CaCrH6 (No. 148) | HSE | magnetic moment: 0.33 μB/atom
Y2ZrNi9 (No. 166) | r²SCAN | magnetic moment: 0.12 μB/atom
MnRuO3(SO4) (No. 2) | r2SCAN+U+rVV10 (remark: the magnetic order is undecided) | magnetic moment: 0.22 μB/atom
Zr5Sn3Si (P63/mcm) | r2SCAN+rVV10 | magnetic moment: 0.00 μB/atom
Sr4Ir6O19 (No. 197) | r²SCAN | magnetic moment: 0.00 μB/atom
CuMoO4-III, -4.5% biaxial strain in the (010) plane, other dimensions held | GGA-PBEsol (remark: not the ground state; doubtful: two programs disagree under PBEsol) | magnetic moment: 0.00 μB/atom
MoRe2B (Cmcm) | GGA-PBEsol | magnetic moment: 0.00 μB/atom
NpOs2Si2 (No. 139) | LDA | magnetic moment: 0.62 μB/atom
NiO (No. 225) | GGA-PBEsol (remark: not the ground state) | magnetic moment: 0.54 μB/atom
Gd2AgZn (No. 123) | HSE | magnetic moment: 3.83 μB/atom
Cr2Hg2C (P-3m1) | r²SCAN | magnetic moment: 0.00 μB/atom
FeCoNi4 (No. 11) | BEEF-vdW | magnetic moment: 1.12 μB/atom
SrGa4Se7 (No. 7) | r2SCAN+rVV10 | magnetic moment: 0.00 μB/atom
(101)-oriented TiHg surface (No. 123), 14.4 Å film | HSE (remark: doubtful) | magnetic moment: 0.68 μB/atom
Zr9VO20 (No. 1) | r2SCAN+U | magnetic moment: 0.03 μB/atom
V2Fe3Rh3 (No. 47) | r²SCAN | magnetic moment: 0.77 μB/atom
KBe2(BO3)F2 (No. 155) | r²SCAN | magnetic moment: 0.00 μB/atom
W5Si3 (No. 140) | r²SCAN | magnetic moment: 0.00 μB/atom
MoTe2O7 (P21/c) | HSE | magnetic moment: 0.00 μB/atom
Co24Pt5 (No. 217) | GGA-PBEsol | magnetic moment: 1.45 μB/atom
NiGaAlO4 (No. 74) | r²SCAN | magnetic moment: 0.00 μB/atom
W2N3 (No. 8) | r²SCAN | magnetic moment: 0.00 μB/atom
Sc6CSe2 (No. 14) | r²SCAN | magnetic moment: 0.07 μB/atom
Ni2Ag3 (No. 166), on the lattice of Pt2Ag3 | HISS | magnetic moment: 0.44 μB/atom